DFT results

compound & space group & theory & S$_{vib}$ at 50 K [J/(mol K)] & S$_{vib}$ at 100 K [J/(mol K)] & S$_{vib}$ at 200 K [J/(mol K)] & S$_{vib}$ at 298 K [J/(mol K)] & S$_{vib}$ at 600 K [J/(mol K)] & S$_{vib}$ at 1000 K [J/(mol K)] \\
\hline
A15 Nb$_{3}$Te & - & r2SCAN & 8.4 & 38.0 & 91.2 & 127.6 & 195.2 & 246.0 \\
TlZn(SO$_{4}$)Cl & P2$_{1}$/c, No. 14 & r2SCAN & 48.8 & 102.4 & 178.4 & 232.8 & 347.2 & 442.4 \\
KMgMnCl$_{6}$ & C2/c, No. 15 & r2SCAN+U+rVV10 & 44.1 & 117.0 & 234.9 & 315.9 & 466.2 & 579.6 \\
NaSr3PdO6 & R-3c & r2SCAN & 15 & 64 & 169 & 254 & 428 & 564 \\
Mg$_{2}$SnSiAs$_{4}$ & I$\bar{4}$, No. 82 & r2SCAN+rVV10 & 30.4 & 85.6 & 181.6 & 250.4 & 382.4 & 483.2 \\
caesium magnesium fluoride (CsMgF3) & Pm$\bar{3}$m, No. 221 & r2SCAN & 9.5 & 35.5 & 91.0 & 133.5 & 215.5 & 278.0 \\
Ca$_{3}$PI$_{3}$ & I4$_{1}$32, No. 214 & r2SCAN+rVV10 & 44.1 & 113.4 & 213.5 & 278.6 & 397.6 & 485.8 \\
Ge$_{5}$Te$_{6}$ & R$\bar{3}$m, No. 166 & r2SCAN+rVV10 & 84 & 213 & 385 & 491 & 680 & 820 \\
MgFe$_{2}$O$_{5}$ & Cmcm, No. 63 & r2SCAN+U & 4.8 & 24.8 & 81.6 & 135.2 & 254.4 & 351.2 \\
MnP-type molybdenum monoarsenide (MoAs) & Pnma, No. 62 & r2SCAN & 3.6 & 16.2 & 41.0 & 58.8 & 92.2 & 117.4 \\
BaPb$_{2}$(CO$_{3}$)$_{2}$F$_{2}$ & R$\bar{3}$m, No. 166 & r2SCAN+rVV10 & 47 & 124 & 247 & 334 & 516 & 667 \\
double perovskite LiLa$_{2}$TaO$_{6}$ & - & r2SCAN & 20 & 64 & 154 & 227 & 382 & 505 \\
C$_{12}$H$_{8}$FeN$_{10}$ & C2/m, No. 12 & r2SCAN+rVV10 & 50 & 121 & 254 & 372 & 670 & 967 \\
La3AgGeTe7 & P63 & r2SCAN+rVV10 & 100 & 241 & 427 & 541 & 748 & 900 \\
zinc borate phosphate (Zn3(BO3)(PO4)) & Cm, No. 8 & r2SCAN & 16 & 56 & 142 & 214 & 377 & 516 \\
double perovskite strontium yttrium tantalate (Sr2YTaO6) & - & r2SCAN & 18 & 66 & 161 & 236 & 391 & 514 \\
Sr2GaNbO6 & C2/m & r2SCAN & 14 & 57 & 147 & 220 & 374 & 496 \\
Ca$_{3}$BCNCl$_{2}$ & Pnma, No. 62 & r2SCAN & 12.0 & 51.2 & 130.4 & 191.2 & 312.8 & 408.8 \\
TlCuZrS3 & Cmcm & r2SCAN & 40.2 & 88.8 & 166.2 & 219.6 & 320.4 & 395.4 \\
ZrAsO4 & Cm & r2SCAN & 8.4 & 30.6 & 78.6 & 118.8 & 206.4 & 277.8 \\
ZnBeGe$_{2}$N$_{4}$ & I$\bar{4}$, No. 82 & r2SCAN & 3.2 & 20.0 & 64.0 & 108.0 & 216.8 & 311.2 \\
La$_{6}$Sb$_{4}$O$_{12}$Te$_{3}$ & Fd$\bar{3}$m, No. 227 & r2SCAN & 88 & 248 & 520 & 722 & 1122 & 1435 \\
TaNiTe$_{5}$ & Cmcm, No. 63 & r2SCAN+rVV10 & 39.2 & 110.6 & 213.5 & 280.0 & 399.7 & 487.9 \\
Al$_{2}$CrO$_{5}$ & C2/c, No. 15 & r2SCAN+U & 1.6 & 11.2 & 50.4 & 94.4 & 204.8 & 300.0 \\
Ca$_{6}$MoO$_{8}$ & I4/mmm, No. 139 & r2SCAN+U & 9 & 52 & 177 & 288 & 522 & 706 \\
CuZn$_{2}$GaSe$_{4}$ & R3m, No. 160 & r2SCAN & 49.6 & 124.0 & 236.8 & 311.2 & 447.2 & 548.0 \\
MnCrF$_{4}$ & P2$_{1}$/c, No. 14 & r2SCAN+U & 12.6 & 44.4 & 107.4 & 156.0 & 252.6 & 327.6 \\
CsCeCuS$_{3}$ & Cmcm, No. 63 & r2SCAN+rVV10 & 30.6 & 79.8 & 159.0 & 213.0 & 314.4 & 390.0 \\
CuMg$_{2}$InSe$_{4}$ & Cm, No. 8 & r2SCAN+rVV10 & 46.4 & 114.4 & 220.8 & 292.8 & 427.2 & 528.0 \\
BaEu2ZnO5 & Pnma & r2SCAN & 21.6 & 72.0 & 166.5 & 239.4 & 384.3 & 495.9 \\
barium tellurate (BaTeO4) & P2$_{1}$/c, No. 14 & r2SCAN & 15.6 & 43.8 & 94.2 & 136.2 & 225.6 & 298.2 \\
AgSc(SO$_{4}$)$_{2}$ & C2/m, No. 12 & r2SCAN & 36 & 88 & 178 & 248 & 409 & 547 \\